Computed values

Compound, Symmetry, Functional, Result
In₂S₂Te, Immm, r²SCAN, unit cell volume 273.8 Å³; number of formula units Z 2
BaAs, P1̄, r²SCAN, cell volume V (Z = 2) 134.5 Å³
ordered KTlSe₁.₅S₀.₅, Fmm2, r²SCAN, unit cell volume (32 atoms) 922.8 Å³
Fe₂Co₂Ni₃, I4mm, GGA-PBE, unit cell volume (Z = 2) 155.4 Å³
Y₂Ga₂AlInN₆, P1, LDA, unit cell volume 159.7 Å³; number of formula units Z 1; volume per atom 13.30 Å³
rhombohedral KNbO₃, -, LDA, "volume of the unit cell (hexagonal axes, Z = 3) 186.5 Å³; volume per atom 12.43 Å³"
CsRbLi₃Br₅, Cm, BEEF-vdW, cell volume V 638.3 Å³; number of formula units Z 2
In₅NP₄, Imm2, PET-MAD-S 1.6 (machine-learned potential), unit cell volume 466.2 Å³; number of atoms in the cell 20
In₂AlGa₂P₃S₃, Pmm2, r²SCAN, cell volume (Z = 1) 255.5 Å³; volume per atom 23.23 Å³
HgZn₃Se₄, R3m, r²SCAN, unit cell volume (hexagonal axes) 583.2 Å³; number of formula units Z 3; volume per atom 24.30 Å³
ilmenite-type CaPbO₃, R3̄, r²SCAN, "volume of the unit cell (hexagonal axes, Z = 6) 433.8 Å³"
LuPdAu, I4mm, r²SCAN, unit cell volume 114.0 Å³; number of atoms in the cell 6
IrPtGe₂, Pmc2₁, r²SCAN, unit cell volume (8 atoms) 127.6 Å³
CeRhAs, Pnma, AM05, unit cell volume 226.3 Å³; number of formula units Z 4; volume per atom 18.86 Å³
KCaBi, F-43m, r²SCAN, unit-cell volume (Z = 4) 451.1 Å³
CaNiPd₃O₈, R3̄m, r²SCAN+U, cell volume (hexagonal axes) 523.0 Å³; number of atoms in the cell 39
Al2S3, Pbcn, SCAN+rVV10, volume of the unit cell 333.0 Å³; number of formula units Z 4
CaMgAgLa, F4̄3m, HSE, unit-cell volume (Z = 4) 465.4 Å³; volume per atom 29.09 Å³
Ni2VTaO6, R3, HSE, conventional cell volume (hexagonal axes) 311.9 Å³; number of atoms in the cell 30; volume per atom 10.40 Å³
BaIn₇, P4/mmm, r²SCAN, unit cell volume (Z = 1) 238.3 Å³; volume per atom 29.79 Å³
NaRhIrSb₂, P4/nmm, r²SCAN, cell volume V 230.6 Å³; number of atoms in the cell 10; volume per atom 23.06 Å³
CdAs2, I4122, HSE06+D3, volume of the unit cell 286.6 Å³; number of formula units Z 4
cubic Cs₃Sb, -, r²SCAN, cell volume V (16 atoms) 787.0 Å³
fcc Ar, Fm3̄m, rVV10, volume of the unit cell (4 atoms) 134.7 Å³
B20 CoSi, P213, GFN1-xTB (tight binding), unit cell volume 91.88 Å³; number of atoms in the cell 8
Nb₃Ge₅, C2, r²SCAN, cell volume V (144 atoms) 2347 Å³
LiBaSb, P6₃/mmc, r²SCAN+rVV10, volume of the unit cell 189.8 Å³; number of atoms in the cell 6
Se, Cmme, r²SCAN+D3(BJ), cell volume V (8 atoms) 237.3 Å³
SnI₃, C2/m, HSE06+D3, unit cell volume 848.8 Å³; number of atoms in the cell 16
CsCl-type ZrZn, -, LDA, unit-cell volume 34.49 Å³; number of formula units Z 1
K2NaGaAs2, Ibam, r²SCAN, unit cell volume 656.2 Å³; number of formula units Z 4; volume per atom 27.34 Å³
Y₂CuAl₃, P6₃/mmc, r²SCAN+D3(BJ)-ATM, cell volume V (Z = 2) 227.7 Å³; volume per atom 18.98 Å³